Calculated properties

1. Ca3V2N5 (space group I4/mmm, No. 139): DFT (r2SCAN) density 3.60 g/cm³, energy above competing phases 161 meV/atom, cohesive energy 5.20 eV/atom, states at Fermi level 0.34 per eV per atom
2. Ca2WO5 (space group P21/c, No. 14): DFT (r2SCAN) static dielectric constant 23
3. V2OF3 (space group P21, No. 4): r2SCAN+U formation energy -2.9 eV/atom
4. potassium metasilicate (space group Cmcm, No. 63): hybrid DFT (HSE06) theoretical least direct gap 5.68 eV